First-principles data

Formula	Symmetry	Case	Method	Remark	Result	expt.
CuLa3O2S3	Pnma	Zr dopant on a La site, growth environment most conducive to this defect, lattice site 4c (0.29, 0.25, 0.39)	r²SCAN with HSE06 band edges	further charges may be stable	formation energy with Fermi level in mid gap 0.90 eV	-
CaPtAuIn2	P4/nmm	-	r2SCAN	-	colour CIELAB (L*) 87; colour CIELAB (a*) -3; colour CIELAB (b*) 11; colour CIELAB (C*) 12	-
Cs3KRb2Se6	Imm2	-	mTASK	-	calculated smallest direct gap 3.036 eV	-
BaO4S	I41/amd	-	r2SCAN	-	electron mass (in the ab plane) 1.1 m_e; electron mass (along c) 0.62 m_e	-
Sc2NiCuC	P4/mmm	-	r2SCAN	-	resistivity times mean free path along worst axis 13.3 ×10⁻¹⁶ Ω m²	-
Al4Pt4Sr3 (211)	I-43m	top layer Sr2Al, then 2 Pt and, on the other side, top layer 2 Al, then SrPtAl	r2SCAN	-	mean surface energy 1.15 J/m²; mean tensile surface stress averaged over directions 1.1 N/m	-
CsNaZnO2	C2/c	-	PBEsol	without LO-TO splitting	top optical phonon 496 cm⁻¹	-
CNb2STe	P3m1	-	r2SCAN	-	plasma energy 1.9 eV; root mean square Fermi speed 0.31 ×10⁶ m/s; states of both spins at Fermi level 0.27 per eV per atom; electron phonon coupling lambda 0.47; transport electron phonon coupling 0.50; phonon energy below which half of the transport coupling lies 18 meV	-
O4Sc4Se3	Amm2	-	r²SCAN + SOC	The undoped crystal's own electrons and holes change the coefficient by 10 μV/K or more up to 10¹⁸ per cm³ at 900 K, and the second set's often at heavier doping and lower temperature too. Those values hang on the gap, and on giving electrons and holes the same relaxation time. r2SCAN usually makes a gap too narrow. HSE06 gives these bands a gap of 1.39 eV	undoped Seebeck coefficient (a, 600 K) -431 μV/K; undoped Seebeck coefficient (a, 900 K) -216 μV/K; undoped Seebeck coefficient (b, 900 K) 525 μV/K	-
VMoO5	Cm	at 300 K	r²SCAN+U	-	median free path (heat carriers) 32 nm; median speed (heat carriers) 3.3 km/s; median lifetime (heat carriers) 7.5 ps	-
Zr6PdSn2	P-62m	-	r2SCAN	-	reflectance (450 nm) 45 %; reflectance (550 nm) 51 %; reflectance (633 nm) 54 %; reflectance (650 nm) 54 %	-
In3S6Sb2Y	Cm	-	r2SCAN	-	lowest optical phonon at the zone centre (negative if imaginary) 35.01 cm⁻¹	-
Ta3VMo2	P4/mmm	-	MACE-MPA-0 (machine-learned potential)	-	lowest optical phonon at the zone centre (negative if imaginary) 68.93 cm⁻¹	-
In4Sr3Y	P4/mmm	-	r2SCAN	-	mean Bader basin volume (Sr) 21.7 Å³; mean Bader basin volume (Y) 19.1 Å³; mean Bader basin volume (In) 41.9 Å³	-
O3W	Im-3	-	r2SCAN	-	bulk over shear modulus 0.50; longitudinal sound speed 4.73 km/s; transverse sound speed 3.49 km/s; mean sound speed 3.75 km/s; Debye temperature 475 K; minimum lattice thermal conductivity 1.2 W/(m K)	O3W (phase not stated): Debye temperature = 380 K (1 to 55 K, calorimetric, heat capacity)
Br12Cs4KMn3	Im-3m	-	HSE06	-	calculated band gap 0.00 eV	-
Sc2Pt4GaSn	Amm2	-	r2SCAN	-	states at the Fermi level 0.33 per eV per atom	-
ilmenite-type ZnGeO3	R-3	+2.4% biaxial strain in the (0001) plane	r2SCAN	-	strain normal to the (0001) plane -1.685 %	-
GaLiZr	P4/nmm	-	r2SCAN	-	volume 18.3 Å³ per atom	-
Br4Cs2GaRb	Imma	-	r²SCAN+rVV10	-	energy above hull 117 meV/atom; cohesive energy 3.01 eV/atom; density 3.79 g/cm³	-
MgCo6Ga6	Immm	-	r2SCAN	-	energy of formation -0.16 eV per atom	-
Be5Cd2Te7	R3m	-	PBEsol	-	mean electron mass 0.38 electron masses	-
AgHgBr3	Cmc21	-	r²SCAN+rVV10	-	hole density of states mass 2.3 m_e; effective density of valence states at 300 K 9e+19 per cm³; distance to the next valence band 0.17 eV	-
AgCuGeSe3	Cc	Ge antisite on the Cu site, at the defect's most favorable μ limit	r²SCAN with HSE06 band edges	further charges may be stable	formation energy with Fermi level in mid gap 1.00 eV	-
Ge2NbTiZr2	P-4m2	-	PBEsol	-	bulk modulus 149 GPa	-
CrIn3Mg2S8	R-3m	-	r2SCAN	-	bulk modulus 75 GPa	-
Br5PrSm	P21/m	-	r²SCAN+rVV10 shifted to the HSE06 gap	-	refractive index at long wavelengths 2.35; electronic permittivity 5.50; refractive index at 589 nm 2.21; birefringence at long wavelengths 0.333; birefringence at 589 nm 0.662; onset of direct absorption at 1 per μm 1.11 eV	-
CuNbO3	R3c	gap: HSE06, wavelength: 193, period: 100, width: 30, height: 150	an index that was given by hand	with an index that was given by hand	wire-grid extinction ratio at 193 nm 59.5 dB; wire-grid transmittance at 193 nm 28 %; film's refractive index n at 193 nm 2.21; film's extinction coefficient k at 193 nm 1.18	-
SrCaSi4	I-4m2	-	r2SCAN	-	interband ε2 (3 eV) 11; interband ε2 (5 eV) 7.7	-
Ga6MnRu5	Immm	-	r2SCAN	-	electrons per atom (filled shells, Ga 4p) 2.1; band centre from the Fermi level (filled shells, Ga 4p) -4.13 eV	-
AuCsS (100)	Cmcm	10.4 Å thin film	HSE06	-	surface energy 0.16 J/m²	-
CaLa3O8V	Cmcm	-	r2SCAN	-	electrons per atom (filled shells, O 2p) 4.8; band centre from the valence band top (filled shells, O 2p) -1.97 eV	-